rhombohedral ordered AlSe0.5S0.5 [R3m] / SevenNet-0+D3(BJ) (machine-learned potential) / unit cell volume (hexagonal axes, 12 atoms) 272.9 Å³
tetragonal Mo2 Ta1 [P4/mmm] / r2SCAN / unit cell volume 97.81 Å³ / number of formula units Z 2 / volume per atom 16.30 Å³
tetragonal Ga2 Hf1 Zn1 [P4/mmm] / MS-PBEl / unit cell volume (Z = 1) 64.62 Å³ / volume per atom 16.16 Å³
orthorhombic S3 Sc1 Y1 [Pnma] / r²SCAN+rVV10 / unit cell volume (20 atoms) 421.2 Å³